compound, symmetry, theory, remark, net moment per formula unit [μB]
CoTaGe, "Pnma, orthorhombic", PBE, -, 0.00
Ga4PtNiSc, "P4/mmm, tetragonal", r2SCAN, -, 0.00
NpK3F6, "P21/c, monoclinic", r2SCAN+U, -, 4.0
La6FeSn2, Fm-3m, r2SCAN, -, 0.00
TiMn2S4, "Cm, monoclinic", WC, other calculations of this phase find no net moment, 8.91
Pd2CaAs2, "I4/mmm, tetragonal", r2SCAN, -, 0.00
Be2CaAsP, "P3m1, trigonal", r2SCAN, -, 0.00
V2SSe3, Pmm2, r2SCAN+rVV10, another spin order may be lower, 1.99